Within r²SCAN+rVV10, Ba2CaSe3 in P-3m1, no. 164 (600 K) is found to have a lattice thermal conductivity of 1.9 W/mK, a lattice thermal conductivity κ_l in the absence of isotopic disorder of 1.9 W/mK, a κ_L at 100 nm grain size of 1.5 W/mK, a phononic thermal diffusivity of 1.5 mm²/s, a ρc_v of 1.27 MJ/(m³ K) and a heat-capacity-weighted anharmonic linewidth-to-frequency ratio in percent of 3.2.
Within r2SCAN, Zr4PdZn3 in P4/mmm, no. 123 is found to have an imaginary part of the interband dielectric function at 0.5 eV of 45, an imaginary part of the interband dielectric function at 0.75 eV of 41, an imaginary part of the interband dielectric function at 1 eV of 49, an imaginary part of the interband dielectric function at 1.25 eV of 35, an imaginary part of the interband dielectric function at 1.5 eV of 25 and an imaginary part of the interband dielectric function at 2 eV of 22.
Within r2SCAN, Pt2AgSi4 in R-3m, no. 166 is found to have an average volume per atom of 16.9 Å3/atom.
P63/mmc Cd(0001) on Ima2 Ca2Ga2O5(010) was studied in r²SCAN+rVV10, where its shortest interfacial contact distance equals 2.29 Å and its potential step due to the interface dipole equals -0.0620 eV.
calcium-ferrite-type CaCo2O4 (temperature: 300) was studied in Boltzmann equation in r²SCAN+rVV10, where its direction-averaged lattice thermal conductivity κ_L at room temperature from dispersion-corrected r2SCAN equals 32.3 W/mK, its worst-direction phonon thermal conductivity k_ph at room temperature (Boltzmann transport, r2SCAN) equals 20.43 W/mK, its anisotropy factor κ_lat(max)/κ_lat(min) at room temperature from the BTE with the r2SCAN meta-GGA equals 2.63, its ⟨Γ/ω⟩ (phonon BTE, r2SCAN, 300 K) equals 0.52 % and its off-diagonal fraction κ_OD/κ_L at room temperature (BTE, r2SCAN) equals 1.37 %.
KNa3H4 in Pm-3m, no. 221 was studied in PBEsol, where its average volume per atom equals 16.1 Å3/atom.
The (110) surface of Fe2CoRh in P4/mmm, no. 123 was studied in r2SCAN, where its surface formation energy equals 2.34 J m-2.
Within r2SCAN, MgAu2Al in P4/mmm, no. 123 is found to have an absorption cross section per particle volume (C_abs/V) for a small sphere immersed in water, 400 to 700 nm of 8.0 μm²/μm³ and an absorption cross section per particle volume (C_abs/V) for a small sphere immersed in water, 700 to 1350 nm of 2.2 μm²/μm³.
Within r²SCAN+U+rVV10, KNiPdBr6 in C2, no. 5 is found to have an effective mass of holes in the a direction of 1.7 mₑ and a hole effective mass along the b axis of 7.0 mₑ.
A Sb vacancy in BiSb7Te12 in C2/m, no. 12 (Wyckoff position 8j (0.15, 0.38, 0.19)) was studied in HSE06, where its (0/−) defect level above the top of the valence band equals 0.00 eV, its (0/−) defect level below the bottom of the conduction band equals 0.48 eV, its (−/2−) defect level above the top of the valence band equals 0.00 eV, its (−/2−) defect level below the bottom of the conduction band equals 0.48 eV, its (2−/3−) defect level above the top of the valence band equals 0.00 eV and its (2−/3−) defect level below the bottom of the conduction band equals 0.48 eV.
Pb replacing In (next to 3 Cu, 3 In and 8 Ni) in Ni5Cu3In4 in P3m1, no. 156 (1-in-12 replacement) was studied in BEEF-vdW, where its DOS near E_F (about ±0.4 eV) equals 0.552 states/eV per atom.
Within r²SCAN with hybrid band edges, Al0.9B0.1O1.5 in contact with 4H-SiC (remark: a learned potential made the glass; this method failed a lab check: barrier for electrons) is found to have a conduction band offset (insulator relative to the semiconductor) of 1.198 eV.
CdZn3S2Te2 in R3m, no. 160 was studied in PET-MAD-S 1.6 (machine-learned potential), where its formation enthalpy equals -0.68 eV per atom.
Within r2SCAN, the (310) surface of MgCoGa2 in I4/mmm, no. 139 (remark: perhaps lowered by a distortion) is found to have a surface formation energy of 0.57 J m-2.
A Zn-on-K antisite in Ruddlesden-Popper K3Zn2F7 (4e (0, 0, 0.18)) was studied in r²SCAN with HSE06 band edges, where its (+/−) defect level above the top of the valence band equals 4.60 eV and its (+/−) defect level below the bottom of the conduction band equals 2.03 eV.
Within SevenNet-l3i5 (machine-learned potential), CdHg3Zn3Te7 in R3m, no. 160 (+1.2% biaxial strain parallel to (0001)) is found to have an average volume per atom of 34.1 Å3/atom.